DFT results

formula & symmetry & system & method & adsorption energy of CO by RPBE [eV] \\
\hline
Cr$_{5}$Si$_{2}$B$_{6}$(001) slab & #38 & slab: large & RPBE & -0.73 \\